We ran DFT (r2SCAN) on Ce3As2N2 (C2/m) and found that its b-axis electron effective mass is 8.2 m_e and its m$_e$* at 8° from c is 9.9 m_e. When SrYMnSe4 (P21/m) is calculated with r2SCAN+rVV10, the b-axis electron effective mass is 0.10 m_e, the m$_e$* at 13° from c is 9.1 m_e and the effective mass of conduction electrons along a direction inclined 13° to the reciprocal lattice vector a* is 21 m_e. When Cd2GeS4 (I-42m) is calculated with r2SCAN+rVV10, the electron eff. mass (ab plane) is 0.24 m_e and the c-axis electron effective mass is 0.31 m_e. We ran DFT (r2SCAN) on LiPuHfS$_4$ (lithium plutonium hafnium sulfide) (No. 74) and found that its electron effective mass along a is 0.32 m_e, its c-axis electron effective mass is 0.43 m_e and its b-axis electron effective mass is 0.67 m_e. We ran r2SCAN+U on LiTl$_3$Cr$_2$Cl$_9$ (lithium thallium chromium chloride) (No. 164) and found that its electron eff. mass (ab plane) is 0.83 m_e and its c-axis electron effective mass is 1.4 m_e. We ran r2SCAN+U+rVV10 on ZrTiBr4 (Cm) and found that its b-axis electron effective mass is 2.1 m_e and its c-axis electron effective mass is 19 m_e. When Rb$_4$Cu$_2$BiSb (rubidium copper bismuth antimonide) (No. 38) is calculated with r2SCAN+rVV10, the electron effective mass along a is 0.26 m_e, the c-axis electron effective mass is 0.27 m_e and the b-axis electron effective mass is 0.35 m_e. When KMnBr$_4$ (potassium manganese bromide) (No. 2) is calculated with r2SCAN+U+rVV10, the c-axis electron effective mass is 0.47 m_e, the effective mass of electrons normal to the (010) plane is 9.7 m_e and the electron mass 13° off the a-axis is 31 m_e. We ran r2SCAN+rVV10 on MgGaAlTe$_2$Se$_2$ (No. 1) and found that its effective mass of electrons at an angle of 22° to [101] is 0.36 m_e, its effective electron mass along a direction 13° from [010] is 0.48 m_e and its effective mass of electrons at an angle of 7° to [1−1−1] is 0.56 m_e. When Fr$_2$SnAt$_2$Cl$_2$ (No. 139) is calculated with r2SCAN+rVV10, the electron eff. mass (ab plane) is 0.26 m_e and the c-axis electron effective mass is 2.9 m_e. When AgFe$_2$I$_2$Br$_6$ (No. 2) is calculated with r2SCAN+U+rVV10, the electron effective mass along [10−1] is 0.12 m_e. When FrK2TaPo4 (I-42m) is calculated with r2SCAN+rVV10, the electron eff. mass (ab plane) is 1.1 m_e and the c-axis electron effective mass is 0.61 m_e. We ran DFT (r2SCAN) on Ra$_2$AgScO$_4$ (radium silver scandium oxide) (No. 123) and found that its electron eff. mass (ab plane) is 1.9 m_e and its c-axis electron effective mass is 1.3 m_e. We ran DFT (r2SCAN) on SrMg2WN4 (Pmn21) and found that its electron effective mass along a is 0.82 m_e, its c-axis electron effective mass is 0.92 m_e and its b-axis electron effective mass is 1.2 m_e. We ran DFT (r2SCAN) on CeScO2Se (P4mm) and found that its electron eff. mass (ab plane) is 2.3 m_e and its c-axis electron effective mass is 42 m_e. When Ge2O3F2 (P-1) is calculated with DFT (r2SCAN), the effective mass of electrons at an angle of 15° to [110] is 0.33 m_e, the effective mass of electrons at an angle of 14° to [101] is 0.37 m_e and the effective mass of electrons at an angle of 18° to [011] is 0.39 m_e.